Task: estimate the r²SCAN with HSE06's shift result for SiO2–Al2O3–B2O3 glass (71 mol% SiO2, 21.3 mol% Al2O3, 7.7 mol% B2O3) (remark: a learned potential made the glass).
Answer: computed Tauc gap 6.70 eV and index of refraction at 633 nm 1.524

Task: estimate the r²SCAN with HSE06's shift result for amorphous In52Al25Zr13W10 oxide (remark: a learned potential made the glass).
Answer: computed Tauc gap 3.69 eV and index of refraction at 633 nm 1.991

Q: What does r²SCAN with HSE06's shift give for amorphous Sb50Se50 (remark: a learned potential made the glass; this method failed a lab check: Tauc gap, between like materials)?
A: The computed Tauc gap is 0.908 eV.

Task: estimate the r²SCAN with HSE06's shift result for amorphous Hf63Si31Sr6 oxynitride with 33% N (remark: a learned potential made the glass).
Answer: computed Tauc gap 4.134 eV and index of refraction at 633 nm 2.106

Q: What does r²SCAN with HSE06's shift give for SnO2–WO3–SiO2 glass (72 mol% SnO2, 18 mol% WO3, 10 mol% SiO2) (remark: a learned potential made the glass)?
A: The computed Tauc gap is 3.40 eV and the index of refraction at 633 nm is 1.972.

Task: estimate the r²SCAN with HSE06's shift result for Si0.55Al0.45O0.89N0.59 glass (remark: a learned potential made the glass).
Answer: computed Tauc gap 5.266 eV and index of refraction at 633 nm 1.787

Q: What does r²SCAN with HSE06's shift give for ZrO2–Nb2O5–Al2O3 glass (73.4 mol% ZrO2, 16.5 mol% Nb2O5, 10.1 mol% Al2O3) (remark: a learned potential made the glass)?
A: The computed Tauc gap is 4.386 eV and the index of refraction at 633 nm is 2.150.

Q: What does r²SCAN with HSE06's shift give for amorphous Ba30Si30Zr22La18 oxide (remark: a learned potential made the glass)?
A: The computed Tauc gap is 5.607 eV and the index of refraction at 633 nm is 1.848.

Task: estimate the r²SCAN with HSE06's shift result for amorphous As29Se44Te27 (remark: a learned potential made the glass; this method failed a lab check: Tauc gap, between like materials).
Answer: computed Tauc gap 1.105 eV

Q: What does r²SCAN with HSE06's shift give for SiO1.69N0.21 glass (remark: a learned potential made the glass)?
A: The computed Tauc gap is 5.65 eV and the index of refraction at 633 nm is 1.533.

Q: What does r²SCAN with HSE06's shift give for Si0.61Al0.39O1.1N0.47 glass (remark: a learned potential made the glass)?
A: The computed Tauc gap is 5.31 eV and the index of refraction at 633 nm is 1.713.

Q: What does r²SCAN with HSE06's shift give for amorphous Ta76Nb24 oxide (remark: a learned potential made the glass)?
A: The computed Tauc gap is 4.30 eV.